* Cs2WF5 (P4/mmm): PET-OMat-S (machine-learned potential) unit cell volume 199.9 Å³, number of formula units Z 1
* TaNbW5Mo (R3m): PBEsol cell volume V (hexagonal axes) 385.4 Å³, number of formula units Z 3
* tetragonal W2MoAl (P42/mmc): EAM (force field) conventional cell volume (8 atoms) 133.4 Å³
* ilmenite-type ZnSnO3: r²SCAN volume of the unit cell (hexagonal axes) 342.0 Å³, number of formula units Z 6, volume per atom 11.40 Å³
* 1T-SnSe2 (P-3m1): PBEsol+D3(BJ) unit cell volume 71.29 Å³, number of atoms in the cell 3
* CaYC (R3m): r²SCAN+rVV10 unit cell volume (hexagonal axes, Z = 3) 227.3 Å³
* trigonal HfSiC2 (P3m1): PBEsol volume of the conventional unit cell (Z = 2) 103.6 Å³
* tetragonal TiCoNi2Ge2 (P4mm): r²SCAN (remark: doubtful) unit cell volume 79.63 Å³, number of formula units Z 1